Q: What does GFN1-xTB (tight binding) give for tetragonal Al4 Ga1 P5 (I-4)?
A: The unit cell volume is 432.5 Å³ and the number of atoms in the cell is 20.

Task: estimate the DFT (r2SCAN) result for tetragonal Au3 Ge1 Mg4 (P4/mmm).
Answer: conventional cell volume 143.0 Å³, number of formula units Z 1 and volume per atom 17.88 Å³

Q: What does r2SCAN0 give for tetragonal Br2 Zn1 (I4_1/acd)?
A: The unit-cell volume (Z = 32) is 3001 Å³ and the volume per atom is 31.26 Å³.

Q: What does PBE+D3(BJ) give for TaNbSe2Te2 (P3m1)?
A: The conventional cell volume is 141.1 Å³ and the number of formula units Z is 1.

Q: What does PW91 give for tetragonal Ge1 In2 Lu1 (P4/mmm)?
A: The conventional cell volume (Z = 1) is 91.74 Å³.

Q: What does SCAN give for orthorhombic C1 Hf1 N1 Nb1 (Pmma)?
A: The cell volume (8 atoms) is 91.84 Å³.

Q: What does MACE-MPA-0+D3(BJ) (machine-learned potential) give for 2H-WSe2?
A: The conventional cell volume is 123.6 Å³ and the number of atoms in the cell is 6.

Q: What does DFT-PBEsol give for half-Heusler GdPdBi?
A: The volume of the unit cell is 296.0 Å³ and the number of formula units Z is 4.

Q: What does SCAN+rVV10 give for hexagonal I1 Li1 O3 (P6_3)?
A: The conventional cell volume is 127.1 Å³, the number of formula units Z is 2 and the volume per atom is 12.71 Å³.

Task: estimate the DFT (r2SCAN) result for hexagonal Be2 Mn1 (P6_3/mmc).
Answer: unit cell volume 112.2 Å³, number of formula units Z 4 and volume per atom 9.350 Å³

Task: estimate the HSEsol result for cubic Br6 Cs2 Sb1 (Fm-3m).
Answer: cell volume V (36 atoms) 1258 Å³

Task: estimate the DFT-PBE result for tetragonal S10 Sb1 Ta3 (P4mm).
Answer: unit cell volume (Z = 1) 541.8 Å³

Task: estimate the MACE-MPA-0 (machine-learned potential) result for trigonal Al1 As1 N1 Sc1 (P3m1).
Answer: volume of the conventional unit cell 73.05 Å³, number of atoms in the cell 4 and volume per atom 18.26 Å³

Q: What does Stillinger-Weber (force field) give for rhombohedral S3 Se1 Te1 Zn5 (R3m)?
A: The conventional cell volume (hexagonal axes, 30 atoms) is 670.1 Å³.

Q: What does MACE-MPA-0 (machine-learned potential) give for Zr5AgIn4 (P4/mmm)?
A: The unit cell volume is 217.4 Å³ and the number of formula units Z is 1.

Task: estimate the PET-OMAD-S (machine-learned potential) result for Sr4MgSe5 (R-3m).
Answer: cell volume V (hexagonal axes) 830.1 Å³, number of formula units Z 3 and volume per atom 27.67 Å³

Q: What does PBE+D3(BJ) give for monoclinic Ga1 Sb3 Se3 Te3 (Cm)?
A: The volume of the unit cell is 595.3 Å³, the number of formula units Z is 2 and the volume per atom is 29.77 Å³.

Q: What does DFT (r2SCAN) give for trigonal C4 Hf3 Nb3 (P3m1)?
A: The cell volume is 141.4 Å³, the number of formula units Z is 1 and the volume per atom is 14.14 Å³.

Task: estimate the DFT (r2SCAN) result for cubic Mo3 Sb1 (Pm-3n).
Answer: conventional cell volume 132.0 Å³ and number of atoms in the cell 8

Task: estimate the DFT (r2SCAN) result for EuAu2F8 (I422).
Answer: volume of the conventional unit cell 348.5 Å³ and number of atoms in the cell 22

Task: estimate the DFT (r2SCAN) result for hexagonal Ge2 Sc3 Zn4 (P-62m).
Answer: volume of the unit cell (Z = 1) 151.7 Å³

Q: What does DFT (LDA) give for orthorhombic Mo1 N2 W1 (Pmm2)?
A: The unit cell volume is 39.34 Å³, the number of formula units Z is 1 and the volume per atom is 9.834 Å³.

Q: What does DFT-PBEsol give for trigonal Al5 B1 N6 (P31m)?
A: The conventional cell volume is 115.2 Å³, the number of atoms in the cell is 12 and the volume per atom is 9.602 Å³.

Task: estimate the DFT-PBEsol result for orthorhombic C4 Mn1 Sc3 (Immm).
Answer: conventional cell volume 174.4 Å³ and number of formula units Z 2

Q: What does DFT (r2SCAN) give for monoclinic Ca2 Rh1 Zn1 (P2_1/m)?
A: The unit-cell volume is 191.4 Å³ and the number of atoms in the cell is 8.

Task: estimate the PET-MAD-S 1.6+D3(BJ) (machine-learned potential) result for trigonal Hg1 Pb1 S2 (P3m1).
Answer: cell volume 121.5 Å³ and number of atoms in the cell 4

Task: estimate the SCAN result for smithsonite (ZnCO3) (R-3c).
Answer: unit cell volume (hexagonal axes) 277.8 Å³ and number of atoms in the cell 30

Task: estimate the r2SCAN+rVV10 result for orthorhombic Ba2 Cl5 Rb1 (Immm).
Answer: unit-cell volume 542.6 Å³ and number of atoms in the cell 16

Q: What does DFT (r2SCAN) give for trigonal Al1 Ba1 Pd1 Sr1 (P3m1)?
A: The volume of the conventional unit cell (Z = 1) is 152.1 Å³.

Task: estimate the GFN1-xTB (tight binding) result for tetragonal Ag4 Cl3 F1 (P4/mmm).
Answer: cell volume (Z = 1) 161.7 Å³ and volume per atom 20.21 Å³

Q: What does rSCAN give for CoSi (P63/mmc)?
A: The cell volume V (4 atoms) is 58.45 Å³.

Q: What does DFT-PBEsol give for hexagonal Ag1 As1 Ba1 (P6_3/mmc)?
A: The unit cell volume is 160.2 Å³, the number of atoms in the cell is 6 and the volume per atom is 26.69 Å³.